formula, space group, case, functional, remark, result
monoclinic NaVCl2F4, "C2/m, no. 12", -, r²SCAN with spin–orbit coupling, -, SOC-induced valence-band spin splitting 0.00 meV; linear-in-k valence-band spin-splitting parameter 0.00 eV Å; spin splitting Δ_CB 0.00 meV; spin-splitting parameter α of the conduction band 0.00 eV Å
KSrReH9, Pnma, -, DFT-r2SCAN, -, density of states at the Fermi energy including spin-orbit interaction 0.12 per eV per atom
trigonal LiPdGa, "P-3m1, no. 164", -, DFT-r2SCAN, -, ħω_p 7.09 eV; Fermi velocity v_F (rms) 9.73 ×10⁵ m/s; figure of merit ρ_0λ 9.73 ×10⁻¹⁶ Ω m²; lowest plasma frequency ω_p 6.81 eV; largest intraband plasma frequency 7.63 eV; resistivity × MFP along the best axis 8.49 ×10⁻¹⁶ Ω m²
orthorhombic HfWSi, "Pnma, no. 62", -, AM05, -, V/N 16.1 Å³/atom
TaMoZn4, F-43m, -, DFT-r2SCAN, -, ħω_p 3.45 eV; Fermi velocity v_F (rms) 3.96 ×10⁵ m/s; figure of merit ρ_0λ 18.1 ×10⁻¹⁶ Ω m²
orthorhombic GaSCl, "Pmn2_1, no. 31", at 600 K, r²SCAN+rVV10, -, 50% quantile of the κ_L-weighted phonon frequency distribution 57 1/cm; 90% quantile of the κ_L-weighted phonon frequency distribution 158 1/cm
cubic FeRh (100)/cubic CaO (100) stack, -, -, r²SCAN+rVV10 with HSE06 band edges, this method failed a lab check: a barrier's change between two metals on one substrate, n-type Schottky barrier 2.48 eV; p-type Schottky barrier 2.83 eV
KSbO3, R-3, at 600 K, DFT-r2SCAN, -, lattice contribution to the thermal conductivity parallel to a 4.0 W/m-K; lattice thermal conductivity along [010] 4.0 W/m-K; c-axis lattice thermal conductivity 1.4 W/m-K